* YbPdGa2 (space group Cmcm, orthorhombic): r2SCAN meta-GGA heat capacity at constant volume (50 K) 43.6 J/(mol K), heat capacity at constant volume (100 K) 76.8 J/(mol K), heat capacity at constant volume (200 K) 92.8 J/(mol K), heat capacity at constant volume (298 K) 96.4 J/(mol K), heat capacity at constant volume (600 K) 98.8 J/(mol K), heat capacity at constant volume (1000 K) 99.6 J/(mol K)
* BaP (space group Pbca, orthorhombic): r²SCAN+rVV10 heat capacity at constant volume (50 K) 20.2 J/(mol K), heat capacity at constant volume (100 K) 35.0 J/(mol K), heat capacity at constant volume (200 K) 44.4 J/(mol K), heat capacity at constant volume (298 K) 47.0 J/(mol K), heat capacity at constant volume (600 K) 49.2 J/(mol K), heat capacity at constant volume (1000 K) 49.6 J/(mol K)
* Ca3Al2As4 (space group C2/c): r2SCAN meta-GGA heat capacity at constant volume (50 K) 60.3 J/(mol K), heat capacity at constant volume (100 K) 133.2 J/(mol K), heat capacity at constant volume (200 K) 190.8 J/(mol K), heat capacity at constant volume (298 K) 207.9 J/(mol K), heat capacity at constant volume (600 K) 220.5 J/(mol K), heat capacity at constant volume (1000 K) 223.2 J/(mol K)
* BaCa2RhO5 (space group Immm, orthorhombic): r2SCAN meta-GGA heat capacity at constant volume (50 K) 29.7 J/(mol K), heat capacity at constant volume (100 K) 84.6 J/(mol K), heat capacity at constant volume (200 K) 154.8 J/(mol K), heat capacity at constant volume (298 K) 185.4 J/(mol K), heat capacity at constant volume (600 K) 212.4 J/(mol K), heat capacity at constant volume (1000 K) 220.5 J/(mol K)
* HfTiSnO6 (space group P42nm, tetragonal): r2SCAN meta-GGA heat capacity at constant volume (50 K) 21.6 J/(mol K), heat capacity at constant volume (100 K) 63.9 J/(mol K), heat capacity at constant volume (200 K) 132.3 J/(mol K), heat capacity at constant volume (298 K) 169.2 J/(mol K), heat capacity at constant volume (600 K) 207.0 J/(mol K), heat capacity at constant volume (1000 K) 217.8 J/(mol K)
* sodalite-type Li4Al3Ge3O12Br: r2SCAN meta-GGA heat capacity at constant volume (50 K) 60 J/(mol K), heat capacity at constant volume (100 K) 156 J/(mol K), heat capacity at constant volume (200 K) 308 J/(mol K), heat capacity at constant volume (298 K) 400 J/(mol K), heat capacity at constant volume (600 K) 515 J/(mol K), heat capacity at constant volume (1000 K) 550 J/(mol K)
* Sc3AlO6 (space group Cmc21, orthorhombic): r2SCAN meta-GGA heat capacity at constant volume (50 K) 12 J/(mol K), heat capacity at constant volume (100 K) 55 J/(mol K), heat capacity at constant volume (200 K) 136 J/(mol K), heat capacity at constant volume (298 K) 181 J/(mol K), heat capacity at constant volume (600 K) 228 J/(mol K), heat capacity at constant volume (1000 K) 241 J/(mol K)
* NbIrSn (space group F-43m, cubic): r2SCAN meta-GGA heat capacity at constant volume (50 K) 18.9 J/(mol K), heat capacity at constant volume (100 K) 47.1 J/(mol K), heat capacity at constant volume (200 K) 66.0 J/(mol K), heat capacity at constant volume (298 K) 70.5 J/(mol K), heat capacity at constant volume (600 K) 73.8 J/(mol K), heat capacity at constant volume (1000 K) 74.4 J/(mol K)
* Ag2PSe4 (space group Cmcm): r2SCAN meta-GGA heat capacity at constant volume (50 K) 86.8 J/(mol K), heat capacity at constant volume (100 K) 128.1 J/(mol K), heat capacity at constant volume (200 K) 156.1 J/(mol K), heat capacity at constant volume (298 K) 165.2 J/(mol K), heat capacity at constant volume (600 K) 172.2 J/(mol K), heat capacity at constant volume (1000 K) 173.6 J/(mol K)
* YBi2O4I (space group P4/mmm, tetragonal): r2SCAN meta-GGA heat capacity at constant volume (50 K) 52.0 J/(mol K), heat capacity at constant volume (100 K) 96.0 J/(mol K), heat capacity at constant volume (200 K) 148.8 J/(mol K), heat capacity at constant volume (298 K) 172.0 J/(mol K), heat capacity at constant volume (600 K) 192.0 J/(mol K), heat capacity at constant volume (1000 K) 196.8 J/(mol K)
* Ba3SrRhO6 (space group R-3c, rhombohedral): r2SCAN meta-GGA heat capacity at constant volume (50 K) 57 J/(mol K), heat capacity at constant volume (100 K) 125 J/(mol K), heat capacity at constant volume (200 K) 205 J/(mol K), heat capacity at constant volume (298 K) 238 J/(mol K), heat capacity at constant volume (600 K) 264 J/(mol K), heat capacity at constant volume (1000 K) 271 J/(mol K)
* Ca3Cr2Ti3O12 (space group Ia-3d, cubic): r²SCAN+U heat capacity at constant volume (50 K) 34 J/(mol K), heat capacity at constant volume (100 K) 136 J/(mol K), heat capacity at constant volume (200 K) 292 J/(mol K), heat capacity at constant volume (298 K) 374 J/(mol K), heat capacity at constant volume (600 K) 458 J/(mol K), heat capacity at constant volume (1000 K) 484 J/(mol K)
* Sc2Te3 (space group C2/m): r²SCAN+rVV10 heat capacity at constant volume (50 K) 50.5 J/(mol K), heat capacity at constant volume (100 K) 91.0 J/(mol K), heat capacity at constant volume (200 K) 114.0 J/(mol K), heat capacity at constant volume (298 K) 119.5 J/(mol K), heat capacity at constant volume (600 K) 123.5 J/(mol K), heat capacity at constant volume (1000 K) 124.5 J/(mol K)
* Sr4MnTiO8 (space group Cmmm, orthorhombic): r²SCAN+U heat capacity at constant volume (50 K) 42 J/(mol K), heat capacity at constant volume (100 K) 126 J/(mol K), heat capacity at constant volume (200 K) 232 J/(mol K), heat capacity at constant volume (298 K) 283 J/(mol K), heat capacity at constant volume (600 K) 329 J/(mol K), heat capacity at constant volume (1000 K) 342 J/(mol K)
* Y2Ag2Te3Se (space group Cm): r²SCAN+rVV10 heat capacity at constant volume (50 K) 104.0 J/(mol K), heat capacity at constant volume (100 K) 162.4 J/(mol K), heat capacity at constant volume (200 K) 188.8 J/(mol K), heat capacity at constant volume (298 K) 194.4 J/(mol K), heat capacity at constant volume (600 K) 198.4 J/(mol K), heat capacity at constant volume (1000 K) 199.2 J/(mol K)
* EuGaSn (space group P63/mmc, hexagonal): r2SCAN meta-GGA heat capacity at constant volume (50 K) 36.9 J/(mol K), heat capacity at constant volume (100 K) 59.4 J/(mol K), heat capacity at constant volume (200 K) 70.2 J/(mol K), heat capacity at constant volume (298 K) 72.6 J/(mol K), heat capacity at constant volume (600 K) 74.4 J/(mol K), heat capacity at constant volume (1000 K) 74.7 J/(mol K)